Calculated properties

| Compound | Symmetry | Theory | Result |
|---|---|---|---|
| tetragonal NiPtAl2 | P4/mmm, No. 123 | r²SCAN | conventional cell volume (4 atoms) 52.28 Å³; volume per atom 13.07 Å³ |
| tetragonal Sr4In2Au6Sn7Ge | I-42m, No. 121 | HSE | volume of the conventional unit cell 1014 Å³; number of formula units Z 2 |
| hexagonal ordered Ba0.5Sr0.5HfS3 | P-6m2, No. 187 | GGA-PBE | unit cell volume 250.8 Å³; number of atoms in the cell 10 |
| Mg2PtZn | P63/mmc | HSE | conventional cell volume (8 atoms) 143.0 Å³ |